Simulation summary

Sr$_3$Pd$_4$Sn$_2$As$_2$ in P-3m1, #164 was studied in r2SCAN, where its volume per atom equals 24 Å³/atom.
Within HSE06, CaMo$_2$O$_4$ in P-1, #2 is found to have a volume per atom of 12 Å³/atom.
SrCu$_2$Ga$_8$ in I4/mmm, #139 was studied in r2SCAN, where its volume per atom equals 18 Å³/atom.
ZrS$_2$ in Pca2$_1$, #29 was studied in AM05, where its volume per atom equals 20 Å³/atom.